Computed values

| formula | symmetry | theory | result |
|---|---|---|---|
| Sr2NiO3 | Immm | r2SCAN+U | volume of the unit cell (Z = 2) 169.2 Å³ |
| TaLuS$_{4}$ | P2/m | r2SCAN+D3(BJ)+SOC | cell volume V 132.7 Å³; number of formula units Z 1; volume per atom 22.12 Å³ |
| Sn$_{2}$PdNb$_{2}$ | I4/mmm | r2SCAN | unit cell volume (Z = 2) 188.7 Å³ |
| GaZn$_{2}$PN$_{4}$ | I-4 | MACE-MPA-0 (machine-learned potential) | unit cell volume (16 atoms) 174.6 Å³ |
| La$_{2}$InGe$_{3}$Al$_{4}$ | Amm2 | PBEsol | unit cell volume 419.1 Å³; number of atoms in the cell 20; volume per atom 20.96 Å³ |
| WO$_{3}$ | P-42$_{1}$m | PBE | volume of the unit cell 229.6 Å³; number of formula units Z 4 |
| Co$_{3}$O$_{5}$Te | P1 | r2SCAN+U+rVV10 | conventional cell volume 843.1 Å³; number of atoms in the cell 72 |
| Co$_{3}$ZrTi$_{2}$ | P4/mmm | PBEsol | unit cell volume (6 atoms) 80.91 Å³ |
| PdTl$_{2}$F$_{3}$I | Amm2 | r2SCAN | cell volume V 318.4 Å³; number of formula units Z 2; volume per atom 22.74 Å³ |
| GeBiSb3S7 | P3m1 | LDA | volume of the unit cell 268.3 Å³; number of formula units Z 1 |
| HgPbS$_{2}$ | P-4m2 | PBE | volume of the conventional unit cell 125.9 Å³; number of atoms in the cell 4 |
| Li$_{6}$Zn$_{3}$B$_{4}$O$_{12}$ | P-1 | r2SCAN | conventional cell volume 497.5 Å³; number of formula units Z 2 |
| In5P4As | I-4m2 | PBE | conventional cell volume 541.1 Å³; number of formula units Z 2 |
| Al$_{7}$Zn$_{5}$ | Pmm2 | r2SCAN | unit cell volume 184.9 Å³; number of formula units Z 1 |
| LiSn2 | P4/mmm | PBEsol | unit cell volume (Z = 1) 67.32 Å³ |
| FeAs$_{2}$ | I4/mcm | HISS | unit cell volume (Z = 4) 160.9 Å³ |
| beta-cristobalite-type GeO$_{2}$ | I-42d | r2SCAN | unit-cell volume 193.0 Å³; number of formula units Z 4 |
| Ba2SnTeS6 | Pmn21 | PBEsol | unit cell volume (20 atoms) 511.3 Å³; volume per atom 25.56 Å³ |
| Tm$_{2}$Ra$_{3}$O$_{6}$ | I4/mmm | r2SCAN | unit cell volume (Z = 2) 421.1 Å³; volume per atom 19.14 Å³ |
| ThCaSe$_{2}$ | R-3m | r2SCAN | unit cell volume (hexagonal axes) 310.0 Å³; number of formula units Z 3 |
| La2Ru4ZnGe3 | P-4m2 | r2SCAN | unit-cell volume (Z = 1) 185.9 Å³; volume per atom 18.59 Å³ |
| CuCoFe$_{2}$ | Pmmm | PET-OMat-S (machine-learned potential) | conventional cell volume (Z = 1) 45.72 Å³ |
| Ni$_{2}$Pt$_{3}$Ir$_{2}$ | R3m | MACE-MPA-0 (machine-learned potential) | unit cell volume (hexagonal axes) 296.9 Å³; number of atoms in the cell 21; volume per atom 14.14 Å³ |
| In$_{3}$MgO | Pm-3m | PBEsol | volume of the conventional unit cell 109.5 Å³; number of formula units Z 1 |